Computed values

According to r2SCAN, tetragonal As4Cu3La2Ni in P-4m2 has a states at the Fermi level per eV per atom of its element (La 5d) of 0.19, a states at the Fermi level per eV per atom of its element (La 4f) of 0.089, a states at the Fermi level per eV per atom of its element (Ni 3d) of 0.52, a states at the Fermi level per eV per atom of its element (Cu 3d) of 0.10, a states at the Fermi level per eV per atom of its element (As 4s) of 0.025 and a states at the Fermi level per eV per atom of its element (As 4p) of 0.28. At the r2SCAN level, rhombohedral Ga3Li3Rh2 in R3m shows a states at the Fermi level per eV per atom of its element (Rh 4d) of 0.55, a states at the Fermi level per eV per atom of its element (Ga 4s) of 0.045 and a states at the Fermi level per eV per atom of its element (Ga 4p) of 0.42. According to r2SCAN, Sr2Cu15Ga2 in R-3m has a states at the Fermi level per eV per atom of its element (Sr 4d) of 0.51, a states at the Fermi level per eV per atom of its element (Cu 3d) of 0.12, a states at the Fermi level per eV per atom of its element (Ga 4s) of 0.064 and a states at the Fermi level per eV per atom of its element (Ga 4p) of 0.77. According to r2SCAN, rhombohedral AgIn12Sn6 in R-3 has a states at the Fermi level per eV per atom of its element (Ag 4d) of 0.045, a states at the Fermi level per eV per atom of its element (In 5s) of 0.13, a states at the Fermi level per eV per atom of its element (In 5p) of 0.27, a states at the Fermi level per eV per atom of its element (Sn 5s) of 0.083 and a states at the Fermi level per eV per atom of its element (Sn 5p) of 0.40. At the r2SCAN level, tetragonal La2Mg5Sc in I4/mmm shows a states at the Fermi level per eV per atom of its element (La 5d) of 1.37, a states at the Fermi level per eV per atom of its element (La 4f) of 0.13 and a states at the Fermi level per eV per atom of its element (Sc 3d) of 1.69. At the r2SCAN level, monoclinic Ga5Pt2Ti4 in P2/m shows a states at the Fermi level per eV per atom of its element (Ti 3d) of 0.58, a states at the Fermi level per eV per atom of its element (Pt 5d) of 0.14, a states at the Fermi level per eV per atom of its element (Ga 4s) of 0.025 and a states at the Fermi level per eV per atom of its element (Ga 4p) of 0.14. According to r2SCAN, orthorhombic Cu3SiSr in Imma has a states at the Fermi level per eV per atom of its element (Sr 4d) of 0.45, a states at the Fermi level per eV per atom of its element (Cu 3d) of 0.080 and a states at the Fermi level per eV per atom of its element (Si 3p) of 0.32. According to r2SCAN, trigonal Ag3YZn8 in P3m1 has a states at the Fermi level per eV per atom of its element (Y 4d) of 1.14, a states at the Fermi level per eV per atom of its element (Ag 4d) of 0.063 and a states at the Fermi level per eV per atom of its element (Zn 3d) of 0.010. According to r2SCAN, tetragonal Au3BaIn4 in P4/mmm has a states at the Fermi level per eV per atom of its element (Ba 5d) of 0.43, a states at the Fermi level per eV per atom of its element (Au 5d) of 0.074, a states at the Fermi level per eV per atom of its element (In 5s) of 0.067 and a states at the Fermi level per eV per atom of its element (In 5p) of 0.42. According to r2SCAN+rVV10, La8PSe4S3 in R-3m has a states at the Fermi level per eV per atom of its element (La 5d) of 0.70, a states at the Fermi level per eV per atom of its element (La 4f) of 0.15, a states at the Fermi level per eV per atom of its element (P 3p) of 0.060, a states at the Fermi level per eV per atom of its element (Se 4p) of 0.066 and a states at the Fermi level per eV per atom of its element (S 3p) of 0.042. At the r2SCAN level, cubic B6Mn23 in Fm-3m shows a states at the Fermi level per eV per atom of its element (Mn 3d) of 0.61 and a states at the Fermi level per eV per atom of its element (B 2p) of 0.090. According to r2SCAN, orthorhombic Sc2YZn in Immm has a states at the Fermi level per eV per atom of its element (Y 4d) of 1.18, a states at the Fermi level per eV per atom of its element (Sc 3d) of 1.17 and a states at the Fermi level per eV per atom of its element (Zn 3d) of 0.020. At the r2SCAN level, hexagonal Hf3MnSb2Sc3 in P-62m shows a states at the Fermi level per eV per atom of its element (Sc 3d) of 0.93, a states at the Fermi level per eV per atom of its element (Hf 5d) of 1.12, a states at the Fermi level per eV per atom of its element (Mn 3d) of 0.53, a states at the Fermi level per eV per atom of its element (Sb 5s) of 0.008 and a states at the Fermi level per eV per atom of its element (Sb 5p) of 0.12. According to r2SCAN, MgCu15Zn4 in P4/mmm has a states at the Fermi level per eV per atom of its element (Cu 3d) of 0.085 and a states at the Fermi level per eV per atom of its element (Zn 3d) of 0.006. According to r2SCAN, orthorhombic AlCo6Hf5 in Immm has a states at the Fermi level per eV per atom of its element (Hf 5d) of 0.39, a states at the Fermi level per eV per atom of its element (Co 3d) of 0.15 and a states at the Fermi level per eV per atom of its element (Al 3p) of 0.24. At the r2SCAN level, orthorhombic Ca2Ga5Pd4 in Fmmm shows a states at the Fermi level per eV per atom of its element (Ca 3d) of 0.37, a states at the Fermi level per eV per atom of its element (Pd 4d) of 0.21, a states at the Fermi level per eV per atom of its element (Ga 4s) of 0.043 and a states at the Fermi level per eV per atom of its element (Ga 4p) of 0.48.